At the r2SCAN level, a pair made of an yttrium dopant on a hafnium site and hydrogen at an interstitial site in Hf1 O4 Si1 in #141 shows a metastable transition level above valence band (0/-1) of 5.48 eV and a metastable transition level above valence band (-1/-2) of 2.97 eV. According to HSE06, Al on Zn's site next to a vacancy of Zn in InGaZnO4 in P2/m (an ordered alloy) has a metastable transition level above valence band (+1/0) of 0.99 eV, a metastable transition level below conduction band (+1/0) of 2.00 eV, a metastable transition level above valence band (0/-1) of 0.81 eV and a metastable transition level below conduction band (0/-1) of 2.17 eV. According to r2SCAN, a pair made of a magnesium dopant on a gallium site and the gallium vacancy in As1 Ga1 (remark: Mg_Ga–v_Ga(0) can rearrange into a lower defect; the host may rearrange around Mg_Ga–v_Ga(0); Mg_Ga–v_Ga can rearrange into a lower defect) has a metastable transition level above valence band (0/-1) of 0.21 eV. At the r2SCAN level, a pair made of a strontium dopant on a zirconium site and fluorine at an interstitial site in baddeleyite (ZrO₂) (remark: Sr_Zr–F_i can rearrange into a lower defect) shows a metastable transition level above valence band (-2/-3) of 1.12 eV. According to HSE06, a pair made of an arsenic dopant on a silicon site and a hafnium dopant on a silicon site in alpha-quartz SiO₂ in #154 has a metastable transition level above valence band (+1/0) of 4.32 eV and a metastable transition level below conduction band (+1/0) of 3.46 eV. According to HSE06, a pair made of a calcium dopant on a hafnium site and a tungsten dopant on a hafnium site in monoclinic HfO₂ (remark: the host may rearrange around Ca_Hf–W_Hf(+2)) has a metastable transition level above valence band (+2/+1) of 0.97 eV and a metastable transition level below conduction band (+2/+1) of 4.72 eV. At the HSE06 level, Ga on Si's site next to interstitial H in 4H-SiC in P63mc shows a metastable transition level above valence band (-1/-2) of 1.64 eV and a metastable transition level below conduction band (-1/-2) of 1.50 eV. According to r2SCAN, a pair made of an aluminum dopant on a silicon site and a silicon-on-nitrogen antisite in beta-Si₃N₄ (remark: Al_Si–Si_N(+4) may not be converged) has a metastable transition level above valence band (+4/+3) of -0.11 eV.